Calculated properties

| Formula | Symmetry | Theory | Unit-cell volume (32 atoms) [Å³] |
|---|---|---|---|
| ZnNbF6 | Fm-3m, cubic | optB86b-vdW | 516.2 |